DFT results

formula & symmetry & theory & remark & result \\
\hline
non-crystalline Si₈₃N₁₇ (ρ = 2.543 g/cm³) & - & r2SCAN+rVV10 & a learned potential made the glass & vibrational entropy at 300 K 2.14 k_B per atom; zero-point energy 72.6 meV/atom \\
LaMgNiZn₂ & Imm2, #44 & r2SCAN meta-GGA & - & energy above hull 67 meV/atom; cohesive energy 2.91 eV/atom; states at Fermi level 0.62 per eV per atom; unenhanced Sommerfeld coefficient 7.35 mJ/(mol K²); density 6.02 g/cm³ \\